At the PBEsol level, Ni₂TiLi [Fm3̄m] shows a volume of the unit cell (16 atoms) of 189.3 Å³.